Q: What does LDA give for InAl3BSb5 in R3m?
A: The conventional cell volume (hexagonal axes, 30 atoms) is 815.5 Å³.